{"compound": "Sc₃RuGe₃", "space_group": "C2/m, #12", "method": "r²SCAN", "Vzz(Ru) [×10²¹ V/m²]": -3.39, "(Vxx − Vyy)/Vzz at the Ru site": 0.80, "magnitude of the Ru quadrupole coupling constant [MHz]": 37.7, "position of the highest-frequency peak in the ruthenium NQR spectrum [MHz]": 10.3}
{"compound": "LaScPd₂", "space_group": "R3̄m, #166", "method": "r²SCAN", "Vzz(La) [×10²¹ V/m²]": -6.16, "(Vxx − Vyy)/Vzz at the La site": 0.00, "magnitude of the La quadrupole coupling constant [MHz]": 30.7, "position of the highest-frequency peak in the lanthanum NQR spectrum [MHz]": 6.58, "Vzz(Sc) [×10²¹ V/m²]": 6.16, "(Vxx − Vyy)/Vzz at the Sc site": 0.00}
{"compound": "Sc₂HfC₂", "space_group": "R3̄m, #166", "method": "r²SCAN", "Vzz(Sc) [×10²¹ V/m²]": 0.35, "(Vxx − Vyy)/Vzz at the Sc site": 0.00, "magnitude of the Sc quadrupole coupling constant [MHz]": 1.88, "position of the highest-frequency peak in the scandium NQR spectrum [MHz]": 0.403, "Vzz(Hf) [×10²¹ V/m²]": -3.37, "(Vxx − Vyy)/Vzz at the Hf site": 0.00}
{"compound": "Ti₈VSb₂", "space_group": "Immm, #71", "method": "r²SCAN", "Vzz(V) [×10²¹ V/m²]": 4.48, "(Vxx − Vyy)/Vzz at the V site": 0.97, "magnitude of the V quadrupole coupling constant [MHz]": 5.63, "position of the highest-frequency peak in the vanadium NQR spectrum [MHz]": 1.08, "Vzz(Sb) [×10²¹ V/m²]": 5.16, "(Vxx − Vyy)/Vzz at the Sb site": 0.68}
{"compound": "Pb₃AtBr₅", "space_group": "C2/m, #12", "method": "r2SCAN+rVV10", "Vzz(At) [×10²¹ V/m²]": -67.3, "(Vxx − Vyy)/Vzz at the At site": 0.62}
{"compound": "ZrPd6Au5", "space_group": "Cmmm", "method": "r²SCAN", "Vzz(Zr) [×10²¹ V/m²]": -1.43, "magnitude of the Zr quadrupole coupling constant [MHz]": 6.09, "position of the highest-frequency peak in the zirconium NQR spectrum [MHz]": 1.82}
{"compound": "TaNbNi", "space_group": "Fddd, #70", "method": "r²SCAN", "Vzz(Ta) [×10²¹ V/m²]": -16.0, "(Vxx − Vyy)/Vzz at the Ta site": 0.37, "magnitude of the Ta quadrupole coupling constant [MHz]": 1229, "position of the highest-frequency peak in the tantalum NQR spectrum [MHz]": 260, "Vzz(Nb) [×10²¹ V/m²]": -4.99, "(Vxx − Vyy)/Vzz at the Nb site": 0.75}
{"compound": "BaAl2Te4", "space_group": "I422", "method": "r2SCAN+rVV10", "Vzz(Ba) [×10²¹ V/m²]": 3.28, "(Vxx − Vyy)/Vzz at the Ba site": 0.00, "magnitude of the Ba quadrupole coupling constant [MHz]": 18.7, "position of the highest-frequency peak in the barium NQR spectrum [MHz]": 9.37, "Vzz(Al) [×10²¹ V/m²]": 0.35, "(Vxx − Vyy)/Vzz at the Al site": 0.43}
{"compound": "LaPt₂Sn", "space_group": "P6₃/mmc, #194", "method": "r²SCAN", "Vzz(La) [×10²¹ V/m²]": -7.54, "(Vxx − Vyy)/Vzz at the La site": 0.00, "magnitude of the La quadrupole coupling constant [MHz]": 37.5, "position of the highest-frequency peak in the lanthanum NQR spectrum [MHz]": 8.05, "Vzz(Sn) [×10²¹ V/m²]": 12.1, "(Vxx − Vyy)/Vzz at the Sn site": 0.00}
{"compound": "SrSeO4", "space_group": "I41/a", "method": "r²SCAN", "Vzz(O) [×10²¹ V/m²]": 17.7, "(Vxx − Vyy)/Vzz at the O site": 0.10, "magnitude of the O quadrupole coupling constant [MHz]": 10.9, "position of the highest-frequency peak in the oxygen NQR spectrum [MHz]": 3.28}
{"compound": "WBe₁₂", "space_group": "I4/mmm, #139", "method": "r²SCAN", "Vzz(W) [×10²¹ V/m²]": -19.8, "(Vxx − Vyy)/Vzz at the W site": 0.00}
{"compound": "ZrWMo", "space_group": "Imma, #74", "method": "r²SCAN", "Vzz(Mo) [×10²¹ V/m²]": -2.20, "(Vxx − Vyy)/Vzz at the Mo site": 0.22, "magnitude of the Mo quadrupole coupling constant [MHz]": 1.17, "position of the highest-frequency peak in the molybdenum NQR spectrum [MHz]": 0.347}